Compound  Symmetry  System  Method  Remark  Result
GaCr3Te8  R-3m  -  r2SCAN+rVV10  -  net spin moment 0.00 Bohr magnetons per atom
Bi₂Rh  No. 2  holes  r2SCAN with spin–orbit coupling  The undoped crystal's own electrons and holes change the coefficient by 10 μV/K or more up to 10²¹ per cm³ at 300 K, up to 10²¹ at 600 K and up to 10²¹ at 900 K, and the second set's often at heavier doping and lower temperature too. Those values hang on the overlap, and on giving electrons and holes the same relaxation time. HSE06 gives these bands no gap  maximum power factor divided by relaxation time at 300 K 2.5 ×10¹⁰ W/(m K² s); maximum power factor divided by relaxation time at 600 K 5.3 ×10¹⁰ W/(m K² s); maximum power factor divided by relaxation time at 900 K 5.5 ×10¹⁰ W/(m K² s)
LiAlAs2O7  C2  -  r2SCAN  -  energy separation ΔE to the next valence band 0.19 eV
SnAuCa  No. 44  -  r2SCAN  -  Ca 3d contribution to N(E_F) in states per eV per Ca atom 0.36; Au 5d contribution to N(E_F) in states per eV per Au atom 0.045; Sn 5s contribution to N(E_F) in states per eV per Sn atom 0.030; Sn 5p contribution to N(E_F) in states per eV per Sn atom 0.26
Dy2CoGe2  C2/m  (001) surface, ending in Dy over Ge  r2SCAN  -  Dy surface-atom displacement along the outward normal, referenced to the slab center -0.02 Å
Ba4SbP  P4/mmm  -  MACE-MPA-0 (machine-learned potential)  -  Voigt–Reuss–Hill shear modulus 10.60 GPa; Young's modulus (Voigt–Reuss–Hill average) 28.49 GPa; C11 41.08 GPa; C12 26.33 GPa; C13 20.37 GPa; C33 58.38 GPa
YMg4Ag  P-62m  -  r2SCAN  -  ρλ along the worst axis 25.6 ×10⁻¹⁶ Ω m²
GaV₃C₂(0001) surface  No. 194  -  r2SCAN  -  surface formation energy 2.40 J m⁻²
BeHgS₂  No. 122  electron transport  r2SCAN with spin–orbit coupling  -  maximum power factor per unit relaxation time (PF/τ) for Seebeck magnitudes ≥ 100 μV/K at 900 K 9.8 ×10¹⁰ W/(m K² s)
InCaSr₂O  No. 123  -  r2SCAN+rVV10  -  average interband ε₂ between 800 and 2500 nm 3.9
InAsSb (24.4% Sb)  No. 216  random-alloy phase  r2SCAN+rVV10  -  volume 29.6 Å^3/atom
κ-Ga2O3  Pna21  holes  r2SCAN with spin–orbit coupling  The holes are so heavy that they may hop rather than move in bands, which the calculation assumes  thermopower at 300 K for a doping level of 1e+18 cm⁻³ 760 μV K⁻¹; thermopower at 300 K for a doping level of 1e+19 cm⁻³ 562 μV K⁻¹; thermopower at 300 K for a doping level of 1e+20 cm⁻³ 364 μV K⁻¹; thermopower at 300 K for a doping level of 1e+21 cm⁻³ 169 μV K⁻¹
Li₄CaB₂O₆  No. 58  -  HSE06  -  calculated band gap 6.68 eV
Er₂SiO₄S  No. 64  -  r2SCAN  -  Pugh's ductility index (B/G) 1.87; P-wave velocity V_P 5.74 km/s; transverse sound velocity 3.21 km/s; mean acoustic wave velocity 3.57 km/s; Debye temperature 442 K; κ_L,min 1.2 W/(m K)
Cu2HgSnS2Se2  Fmm2  -  HSE06  -  calculated minimum vertical band gap 0.607 eV; harmonic average of the effective mass of holes over crystal directions 1.347 m_0
Ag5Al  P4/mmm  +1.5% uniaxial strain along [100]  PBEsol  -  DOS within ~0.2 eV of E_F 0.286 states/eV per atom; ΔE vs. the undeformed cell 0.900 meV per atom; uniaxial stress σ (positive in tension) 0.460 GPa
AuRb₅I₄  No. 139  on the lattice of Cs5AuI4  r2SCAN  -  min. optical phonon freq. at Γ (imag. as negative) 15.40 1/cm; ⟨ε_∞⟩ 2.571; mean long-wavelength refractive index 1.603; refractive index difference n_e − n_o -0.004
Be₄Mg₂Se₃Te₃  No. 156  -  r2SCAN0  -  calculated minimum vertical band gap 3.078 eV
Be₂CuBS₄  No. 31  -  r2SCAN  -  theoretical density 3.21 g/cm³; E_hull (compound itself excluded from the hull) 5 meV per atom; crystal binding energy relative to isolated atoms 4.52 eV atom⁻¹
PbCdSeTe  No. 156  on the lattice of CdSnSeTe  HSE06+D3(BJ)  doubtful: the gap is so narrow that the bands may be crossed or inverted  calculated band gap 0.13 eV
HfAc₂Rb₂Se₆  No. 12  -  r2SCAN+rVV10  -  Rb 4p electron count per atom (filled states) 6.0; centre of gravity of the occupied Rb 4p states with respect to the top of the valence band -10.30 eV; Ac 6d electron count per atom (filled states) 1.8; Ac 5f electron count per atom (filled states) 0.5; centre of gravity of the occupied Ac 5f states with respect to the top of the valence band -2.21 eV; Hf 5d electron count per atom (filled states) 2.5
polar orthorhombic HfO₂  No. 29  Al_Hf–Ti_Hf center  HSE06  the host may rearrange around Al_Hf–Ti_Hf(+1); shallow levels aren't counted  highest stable charge state 1 e
AuAgMgLa  No. 216  -  r2SCAN  -  unscreened Drude plasma energy 5.04 eV; energy of the lowest plasmon mode 11.42 eV; −Re(ε)/Im(ε) at a wavelength of 633 nm 0.97; total solar absorptance of an opaque surface 37 %; fraction of daylight transmitted by a 10-nm-thick film 44 %; average interband ε₂ between 800 and 2500 nm 28
Ni₂Fe₂W  No. 12  -  r2SCAN  -  mean Bader atomic volume of tungsten 14.7 Å³; mean Bader atomic volume of iron 11.0 Å³; mean Bader atomic volume of nickel 11.6 Å³
Bi₄Y₃Ca  No. 13  -  r2SCAN+rVV10  -  density of states at the Fermi level with spin-orbit coupling 0.31 per eV per atom
BiCaSr₂N  No. 123  -  r2SCAN+rVV10  without LO-TO splitting  highest optical phonon frequency at Γ 277 1/cm
V5InC2  Immm  -  PBEsol  -  θ_D from elastic constants 568.1 K
Sn₂SiGeO₈  No. 119  -  r2SCAN+D3(BJ)-ATM  -  harmonic average of the effective mass of holes over crystal directions 2.723 m_0
NbMg₂N₃  No. 15  C_N center, site 8f at 0.16 0.43 0.07  HSE06  -  (+/0) donor level above the valence band 0.20 eV; (+/0) donor level below the conduction band 2.11 eV; (0/-) acceptor level above the valence band 0.45 eV; (0/-) acceptor level below the conduction band 1.85 eV
NiTaHfSi₃  No. 38  -  PBEsol  -  volume 15.0 Å^3/atom
CuLu₂RbSe₃S  No. 63  -  r2SCAN shifted to the HSE06 gap  -  calculated energy difference ΔE (absorption onset minus band gap) 0.33 eV; direct absorption onset at α = 10 μm⁻¹ 3.51 eV; α at 589 nm (direct transitions only) 0.012 per μm; ideal solar cell efficiency for a 0.5 μm thick absorber with direct absorption only 11.4 %
AlTlCu₂SeS₃  No. 1  -  SevenNet-l3i5 (machine-learned potential)  -  bulk modulus K 66 GPa